Compound	Symmetry	Functional	Mean atomic volume [Å3/atom]
Sc5ZrAu4	P4/mmm, no. 123	PET-OMat-S (machine-learned potential)	20